Formula	Symmetry	System	Method	Remark	E_vac − EF [eV]
ruthenium platinum phosphide RuPtP	F-43m	(110) facet, thickness t = 3.9 Å	DFT-LDA	-	5.40
Ta-Al compound Ta2Al	I4_1/amd	(001) facet, thickness t = 19.4 Å	r2SCAN meta-GGA	-	4.59
Fe-Co compound Fe3Co7	C2/m	(101) facet	r2SCAN meta-GGA	-	4.85
CsTiV2W8Si22N44(010) slab	Pm	-	r2SCAN meta-GGA	-	3.30
platinum boride Pt6B	C2/c	(111) facet	r2SCAN meta-GGA	-	5.51
Ir-Cu compound IrCu3	R-3m	(01-15) facet	r2SCAN meta-GGA	-	4.96
Zr2RuAl3	P63/mmc	(10-11) surface, ending in 2 Al over Zr	r2SCAN meta-GGA	-	4.04
TaW4GeB2	I4/mcm	(111) surface	r2SCAN meta-GGA	-	4.30
Zr3Ni2Si3	Pnma	(101) surface, no spin	r2SCAN meta-GGA	-	3.39
Y4IrTe2Se(001) slab	P2/m	terminated by half a layer of Te over 2 Y	r²SCAN+rVV10	-	4.61
scandium zirconium nitride ScZrN2	P4/mmm	(001) facet, terminated by ScN over ZrN	r2SCAN meta-GGA	-	2.19
InTe2Se(10-1) slab	P2_1/m	terminated by TeSe over Te	r²SCAN+rVV10	-	5.44
cobalt chromium silicide Co2CrSi	Fm-3m	(211) facet	r2SCAN meta-GGA	-	4.30
Ta3VW4	P4/mmm	(110) surface, 4.5 Å film	r²SCAN+D3(BJ)-ATM+SOC	-	4.72
Hf-V-Mo compound HfVMo	Imma	(103) facet	r2SCAN meta-GGA	-	3.81
Mg3Pd3Ga2	Cmcm	(010) surface, 9.9 Å film	HSE12s	doubtful	4.05
InGa2As2Sb(100) slab	I-4m2	thickness t = 6.3 Å	GGA-PBEsol	doubtful	4.66
DyPd2Ga	Pnma	(001) surface, ending in 2 Pd over DyGa	r2SCAN meta-GGA	-	3.62
strontium niobium oxide Sr6Nb7O21	R-3	(11-20) facet, terminated by 2 O over SrNbO, 2 O and SrNb	r2SCAN meta-GGA	-	3.17
La-Rh-In compound La3Rh2In3	C2/m	(010) facet, thickness t = 7.2 Å	HSEsol	-	3.39
zirconium tantalum phosphide ZrTaP	Pnma	(101) facet	r²SCAN+rVV10	-	3.74
calcium tin nitride Ca9Sn3N2	P-3m1	(01-12) facet	r2SCAN meta-GGA	-	2.48
lanthanum nickel ruthenium germanide LaNiRuGe2	I-4m2	(100) facet, thickness t = 8.1 Å	r2SCAN meta-GGA	doubtful: the cells may differ in a second way, such as a distortion that only some of them made, so their differences needn't come from the stated change	4.01
Mg-Hf-Pt compound MgHf2Pt2	P4/mbm	(310) facet	r2SCAN meta-GGA	-	4.19